anisotropic Eliashberg theory in PBEsol gives ThCoSn [P$\bar{6}$2m] a T$_{c}$ (aniso. Eliashberg) of 0.0 K.